First-principles data

crystal  space group  system  theory  remark  result  expt.
sodium thallium telluride (NaTlTe$_{2}$)  P$\bar{4}$m2  on the lattice of NaInTe2  GGA-PBEsol  doubtful: the gap is so narrow that the bands may be crossed or inverted  calculated electronic band gap 0.06 eV  -
rubidium gallium tin fluoride (RbGaSn$_{2}$F$_{8}$)  P$\bar{1}$  -  r2SCAN+rVV10 shifted to the HSE06 gap  -  n$_{∞}$ 1.67; electronic part of the relative permittivity (ε$_{el}$) 2.80; RI at 589 nm 1.71; Δn(λ → ∞) 0.057; birefringence at a wavelength of 589 nm 0.068; Abbe number V$_{d}$ 30  -
nickel phosphide (NiP)  Pbca  -  HSE06 + SOC  -  intrinsic a-axis conductivity normalised by the relaxation time τ at room temperature 150 ×10¹⁸ per Ω m s; intrinsic a-axis conductivity normalised by the relaxation time τ at 600 K 150 ×10¹⁸ per Ω m s; intrinsic a-axis conductivity normalised by the relaxation time τ at 900 K 150 ×10¹⁸ per Ω m s; intrinsic b-axis conductivity normalised by the relaxation time τ at room temperature 180 ×10¹⁸ per Ω m s; intrinsic b-axis conductivity normalised by the relaxation time τ at 600 K 190 ×10¹⁸ per Ω m s; intrinsic b-axis conductivity normalised by the relaxation time τ at 900 K 200 ×10¹⁸ per Ω m s  -
La$_{2}$O$_{3}$(0001)–La(001) interface  -  -  r2SCAN+rVV10  this method failed a lab check: a work of adhesion's change between two substrates  W$_{sep}$ 1.30 J m-2; work of adhesion (capped at twice the metal surface energy) 1.30 J m-2; Young's contact angle 56 degrees  -
intermetallic BaAl$_{2}$  P6/mmm  -  r²SCAN  -  cell volume per atom 31.7 Å3/atom  -
intermetallic Ti$_{4}$Pt$_{2}$Zn$_{5}$  P2/m  -  r²SCAN  -  mean Ti Bader volume 11.5 Å^3; mean Pt Bader volume 20.5 Å^3; mean Zn Bader volume 16.7 Å^3  -
magnesium cadmium chromium selenide (MgCdCr$_{4}$Se$_{8}$)  F$\bar{4}$3m  -  HSE  -  calculated electronic band gap 1.34 eV  -
Na$_{8}$SnSi$_{6}$O$_{18}$  R$\bar{3}$m  -  r2SCAN shifted to the HSE06 gap  -  n$_{∞}$ 1.57; electronic part of the relative permittivity (ε$_{el}$) 2.46; RI at 589 nm 1.58; Δn(λ → ∞) 0.016; birefringence at a wavelength of 589 nm 0.016; Abbe number V$_{d}$ 68  -
Fe3Si  Fm-3m  spins ferromagnetic  rev-vdW-DF2  -  average DOS within approximately ±0.4 eV of the Fermi level 0.942 states/eV per atom; spin polarization near the Fermi level 15.94 %; largest single-site spin moment (m$_{max}$) 2.448 Bohr magnetons  Fe3Si (DO3, Fm-3m): ordered moment = 2.23 μB (for Fe, D site, 8 nearest Fe neighbours, neutron diffraction)
intermetallic Ti$_{2}$Fe$_{3}$  I4/mmm  -  r²SCAN  -  cell volume per atom 13.1 Å3/atom  -
yttrium scandium aluminum oxide (YSc$_{2}$AlO$_{6}$)  Cmc2$_{1}$  -  r²SCAN  -  rigidity modulus 67 GPa; elastic modulus (E) 177 GPa  -
ZnSnAsP  I212121  -  r²SCAN  -  dE_g/dT due to thermal expansion at room temperature -0.09 meV/K; ΔE$_{g}$ from zero-point lattice expansion -22 meV; lattice-expansion term of the band-gap renormalisation at room temperature -36 meV  -
Mg-terminated KMgF$_{3}$(001)–Mo(110) interface  -  -  r2SCAN+rVV10 with HSE06 band edges  -  n-type Schottky barrier 3.94 eV  -
magnesium nickel manganese oxide (Mg$_{3}$Ni$_{3}$MnO$_{8}$)  R$\bar{3}$m  -  r2SCAN+U shifted to the HSE06 gap  -  refractive index at 589 nm (E ⊥ c) 2.06; refractive index n$_{c}$ at 589 nm 2.03  -
KH3Cl4  R-3c  -  r²SCAN  -  single-crystal elastic constant C11 22.4 GPa; single-crystal elastic constant C12 8.7 GPa; single-crystal elastic constant C13 7.3 GPa; single-crystal elastic constant C33 18.0 GPa; single-crystal elastic constant C44 4.8 GPa; single-crystal elastic constant C14 -0.6 GPa  -
MgYRh4  F-43m  -  r2SCAN+rVV10  -  average DOS within approximately ±0.2 eV of the Fermi level 0.736 states/eV per atom  -
barium strontium tin sulfide (BaSr$_{2}$SnS$_{4}$)  Imma  -  r2SCAN+rVV10  -  Sr–S nearest-neighbor distance 2.97 Å; Sn–S nearest-neighbor distance 3.03 Å; Ba–S nearest-neighbor distance 3.10 Å  -
Ba$_{4}$In$_{2}$Te$_{2}$S$_{5}$(101)  P4/mbm  outermost layer Ba, subsurface Te, from the bulk band edges  r2SCAN+rVV10  -  E$_{vac}$ − E$_{VBM}$ 4.26 eV  -
Gd$_{2}$MoO$_{3}$(SeO$_{3}$)$_{3}$  P$\bar{1}$  -  r²SCAN  -  highest phonon frequency ω$_{max}$ 957 1/cm; frequency of the uppermost LO branch as q → 0 957 1/cm; ⟨ω$_{ph}$⟩ 365 1/cm; T$_{D}$ derived from the average phonon frequency 699 K; largest frequency gap in the phonon band structure 34 1/cm; energy of zero-point lattice vibrations 67.8 meV atom⁻¹  -
(NH$_{4}$)$_{2}$PdBr$_{6}$  Fm$\bar{3}$m  -  r2SCAN+rVV10  -  cell volume per atom 15.8 Å3/atom  -
KHC$_{4}$O$_{4}$F$_{2}$  Pbcm  -  r2SCAN+rVV10  -  first-order pressure coefficient of the electronic gap -79.0 meV/GPa; calculated band gap volume deformation potential 1.94 eV; calculated slope of the minimum direct gap vs. ln(V/V$_{0}$) 1.81 eV; inverse volume compressibility 24.5 GPa  -
Sr2Pd3ZnGe4  P-4m2  -  r²SCAN  -  optical dielectric constant (real part, 633 nm) -8.8; imaginary relative permittivity (2nk) at 633 nm 11  -
intermetallic Ti$_{4}$VAu$_{3}$  P4/mmm  -  r²SCAN  -  ε″ (interband, 3 eV) 14; ε″ (interband, 5 eV) 8.0  -
Pt2Ag5  C2/m  -  r²SCAN  without LO-TO splitting  highest-frequency Γ mode without LO–TO splitting 167 1/cm  -